{"formula": "orthorhombic RaYCuSe3", "sg": "Cmcm, orthorhombic", "xc": "r2SCAN+rVV10", "calculated Eg^dir (with SOC) [eV]": 1.44}
{"formula": "monoclinic Tl2ZnBr4", "sg": "P21/m, monoclinic", "xc": "r2SCAN+rVV10", "calculated Eg^dir (with SOC) [eV]": 3.33}
{"formula": "monoclinic K2AcBiTe4", "sg": "P2/m, monoclinic", "xc": "r2SCAN+rVV10", "calculated Eg^dir (with SOC) [eV]": 1.21}
{"formula": "monoclinic CsThMo2O8Cl", "sg": "P21/c, monoclinic", "xc": "r2SCAN", "calculated Eg^dir (with SOC) [eV]": 3.88}
{"formula": "rhombohedral Bi2Te3", "sg": "R-3m", "xc": "r2SCAN+rVV10", "calculated Eg^dir (with SOC) [eV]": 0.17, "experiment": "smallest direct gap = 0.18 eV"}
{"formula": "C20H18I2N2O6Pd", "sg": "P-1", "xc": "r2SCAN+rVV10", "calculated Eg^dir (with SOC) [eV]": 2.22}
{"formula": "trigonal CsRbTl2Te2", "sg": "P-3m1, trigonal", "xc": "r2SCAN+rVV10", "calculated Eg^dir (with SOC) [eV]": 1.38}
{"formula": "triclinic TlAsH2Cl8", "sg": "P-1, triclinic", "xc": "r2SCAN+rVV10", "calculated Eg^dir (with SOC) [eV]": 2.28}
{"formula": "monoclinic GaAl2Te3", "sg": "C2/m, monoclinic", "xc": "r2SCAN+rVV10", "calculated Eg^dir (with SOC) [eV]": 1.61}
{"formula": "tetragonal Cs3SnF7", "sg": "P4/mbm, tetragonal", "xc": "r2SCAN", "calculated Eg^dir (with SOC) [eV]": 4.59}
{"formula": "orthorhombic Tl3TaSe2S2", "sg": "Fmm2, orthorhombic", "xc": "r2SCAN+rVV10", "calculated Eg^dir (with SOC) [eV]": 1.93}
{"formula": "TlMgAuSe2", "sg": "P2/c", "xc": "r2SCAN+rVV10", "calculated Eg^dir (with SOC) [eV]": 1.56}
{"formula": "La2ZnPtO6", "sg": "C2/m", "xc": "r2SCAN", "calculated Eg^dir (with SOC) [eV]": 2.13}
{"formula": "orthorhombic CsSnPO4", "sg": "Pnma, orthorhombic", "xc": "r2SCAN", "calculated Eg^dir (with SOC) [eV]": 3.92}
{"formula": "RhSbBr6", "sg": "C2", "xc": "r2SCAN+rVV10", "calculated Eg^dir (with SOC) [eV]": 1.20}
{"formula": "tetragonal SrPdTe", "sg": "I41md, tetragonal", "xc": "r2SCAN+rVV10", "calculated Eg^dir (with SOC) [eV]": 0.51}